With r2SCAN, we obtain for silicon-site aluminum (Al_Si) (site 2 of 4) in Sn₂GeSi₂ [P1, triclinic] (site fraction 1/12) a lattice constant a of 4.189 Å, a lattice constant b of 5.973 Å, a lattice constant c of 11.09 Å, a mean distance from the doped site to its 4 nearest neighbours of 2.537 Å and a change in volume per atom of 0.795 %.